First-principles data

r²SCAN gives orthorhombic IrNiTi2 (space group Fmmm) a volume of the unit cell (32 atoms) of 457.9 Å³.
GGA-PBE predicts that orthorhombic PdK2Se2 (space group Immm) has a volume of the unit cell of 280.5 Å³ and a number of formula units Z of 2.